DFT results

| compound | space group | functional | remark | threshold energy for direct absorption of 1 per micrometer [eV] | theoretical E_onset − Eg [eV] | threshold energy for direct absorption of 10 per micrometer [eV] | linear absorption coefficient (direct transitions, 589 nm) [per μm] | ideal solar cell efficiency for a 0.5 μm thick absorber with direct absorption only [%] |
|---|---|---|---|---|---|---|---|---|
| K2Bi(IO3)5 | Aem2 | r²SCAN shifted to the HSE06 gap | - | 4.40 | 0.10 | 4.70 | 0.00 | 0.0 |
| C12H10CuN2O8 | P-1 | r²SCAN+rVV10 shifted to the HSE06 gap | - | 3.17 | 0.21 | 3.57 | 0.00 | 2.2 |
| SrBiGaO4 | Cmcm | r²SCAN shifted to the HSE06 gap with spin–orbit coupling | - | 3.28 | 0.70 | 3.51 | 0.00 | 1.9 |
| Pr(HCO2)3 | R3m | r²SCAN shifted to the HSE06 gap | 4f levels left out | 6.25 | 0.18 | 7.07 | 0.00 | 0.0 |
| CaSr2Cl6 | P4_2/mnm | r²SCAN+rVV10 shifted to the HSE06 gap | - | 7.02 | 0.28 | 7.69 | 0.00 | 0.0 |
| InBeNaBr4 | P2_1/m | r²SCAN+rVV10 shifted to the HSE06 gap | - | 4.52 | 0.53 | 4.58 | 0.00 | 0.0 |
| FeH2P3O10 | P2_1/c | r²SCAN+U shifted to the HSE06 gap | - | 4.42 | 0.01 | 4.48 | 0.00 | 0.0 |
| K2Sn3Cl8 | C2/m | r²SCAN+rVV10 shifted to the HSE06 gap | - | 3.85 | 0.10 | 4.19 | 0.00 | 0.2 |
| HfRbCsF6 | P-31c | r²SCAN shifted to the HSE06 gap | - | 9.00 | 0.26 | 10.02 | 0.00 | 0.0 |
| Cs2GeSe3 | C2/m | r²SCAN+rVV10 shifted to the HSE06 gap | - | 2.95 | 0.28 | 3.45 | 0.00 | 5.1 |
| MnHgNaCl5 | C2/c | r²SCAN+U+rVV10 shifted to the HSE06 gap | - | 3.52 | 0.30 | 4.09 | 0.00 | 1.2 |
| C12H20BPSi | P21 | r²SCAN+rVV10 shifted to the HSE06 gap | - | 5.19 | 0.00 | 5.41 | 0.00 | 0.0 |